r²SCAN predicts that CsNa2BO3 (110) [Pmmn, no. 59] (terminated by half a layer of Cs, with Na beneath, from the bulk band edges) has a surface ionization energy of 2.9 eV.
HSE gives YNb3S6 (10-11) [P63/mcm, no. 193] (terminated by half a layer of Nb, with S, S, Nb, S and Y beneath, from the bulk band edges) a surface ionization energy of 4.4 eV.
r²SCAN gives the (001) surface of Li2AlO(BO3) [P21/c] (ending in O over B, from the bulk band edges) a surface ionization energy of 6.7 eV.
r²SCAN+rVV10 predicts that HgInSbTe (11-20) [R3m, no. 160] has a surface ionization energy of 4.9 eV.